Computed values

formula, space group, theory, result
Cs2NaLiSe2, #115, DFT-PBEsol, cell volume 182.9 Å³; number of formula units Z 1
Fe3GaAs, #187, DFT-r2SCAN, cell volume 69.85 Å³; number of atoms in the cell 5
α-Sb5O7I, -, vdW-DF2, unit cell volume (Z = 4) 1144 Å³; volume per atom 22.00 Å³
Ti2HfIr2CoAl2, #115, DFT-HSE06, volume of the conventional unit cell 117.9 Å³; number of atoms in the cell 8; volume per atom 14.73 Å³
HfZrTiO6, #156, SevenNet-0 (machine-learned potential), volume of the unit cell (9 atoms) 95.20 Å³
TiTcSi, #189, DFT-r2SCAN, cell volume V 127.6 Å³; number of formula units Z 3; volume per atom 14.18 Å³
Si3As2O9, #190, DFT-r2SCAN, volume of the unit cell (28 atoms) 443.2 Å³
BiInO2, P63/mmc, r²SCAN+rVV10, unit cell volume (Z = 2) 133.0 Å³; volume per atom 16.63 Å³
CoRh, #62, DFT-PBEsol, unit cell volume 96.92 Å³; number of formula units Z 4
W3MoAl4B4, #25, DFT-r2SCAN, cell volume 138.5 Å³; number of formula units Z 1; volume per atom 11.54 Å³
BaSrF4, #74, DFT-PBE, volume of the unit cell (48 atoms) 894.4 Å³
MgGa3, #221, DFT-r2SCAN, conventional cell volume (Z = 1) 71.16 Å³